Calculated properties

DFT-r2SCAN gives double perovskite La₂MgGeO₆ a cell volume (hexagonal axes) of 351.9 Å³, a number of atoms in the cell of 30 and a volume per atom of 11.73 Å³. r²SCAN+D3(BJ)-ATM gives AgAlS2 in R-3m a volume of the conventional unit cell (hexagonal axes) of 233.0 Å³, a number of formula units Z of 3 and a volume per atom of 19.41 Å³. revPBE predicts that YInGa₂O₆ in #146 has a unit cell volume (hexagonal axes) of 370.1 Å³, a number of atoms in the cell of 30 and a volume per atom of 12.34 Å³. DFT-r2SCAN gives Ac2PtHg4In4 in P4/mmm a unit cell volume of 296.2 Å³, a number of formula units Z of 1 and a volume per atom of 26.93 Å³. DFT-HSE06 predicts that Po in #154 has a cell volume (3 atoms) of 114.6 Å³. DFT-r2SCAN gives Sr3Tm2Si5 in P21/m a volume of the unit cell (20 atoms) of 487.0 Å³. DFT-PBE predicts that Ni₂Be in #139 has a unit cell volume of 57.24 Å³ and a number of formula units Z of 2. HSEsol predicts that W4CuAgGa2 in Pm has a volume of the unit cell (Z = 1) of 121.2 Å³. DFT-PBE gives Sc8AlBN10 in R-3m a volume of the conventional unit cell (hexagonal axes) of 638.3 Å³ and a number of atoms in the cell of 60. DFT-PBEsol predicts that MnAu₅ in #38 (remark: not the ground state) has a unit cell volume (12 atoms) of 199.8 Å³ and a volume per atom of 16.65 Å³. DFT-r2SCAN predicts that PtAgZn₂ in #47 has a cell volume V of 59.48 Å³, a number of formula units Z of 1 and a volume per atom of 14.87 Å³. SOGGA11 gives WSe3 in Pm-3m a unit cell volume (4 atoms) of 120.8 Å³ and a volume per atom of 30.21 Å³. DFT-r2SCAN gives Ba₃Er₂O₆ in #64 a unit cell volume (Z = 4) of 806.5 Å³. r²SCAN-L predicts that ScSi2 in Cmcm has a unit cell volume of 202.5 Å³ and a number of formula units Z of 4. optPBE-vdW gives Zn₂InHgAl₂ in #99 a unit cell volume (Z = 1) of 121.2 Å³. DFT-r2SCAN gives HgCdSBr in Cmmm a volume of the conventional unit cell of 890.9 Å³ and a number of atoms in the cell of 32. DFT-r2SCAN gives CaCr₂Bi₂ in #139 a volume of the unit cell of 500.6 Å³, a number of atoms in the cell of 20 and a volume per atom of 25.03 Å³. DFT-r2SCAN predicts that HfOsPtSi in #12 has a unit-cell volume of 249.6 Å³ and a number of formula units Z of 4. DFT-PBEsol predicts that ZrVSe₄ in #7 has a unit cell volume of 255.0 Å³ and a number of formula units Z of 2. DFT-PBE gives Sr₂CuO₄ in #139 a unit cell volume of 190.5 Å³ and a number of atoms in the cell of 14. DFT-r2SCAN gives monticellite (CaMgSiO₄) in #62 a volume of the unit cell (28 atoms) of 338.8 Å³ and a volume per atom of 12.10 Å³. MACE-MPA-0 (machine-learned potential) gives HfGeO₄ in #7 a unit cell volume of 128.5 Å³, a number of atoms in the cell of 12 and a volume per atom of 10.71 Å³. optB88-vdW gives MgO in P42/mnm a unit cell volume (Z = 4) of 102.7 Å³. DFT-HSE06 predicts that Mn2TlAsTe in I4mm has a cell volume V of 275.8 Å³ and a number of formula units Z of 2.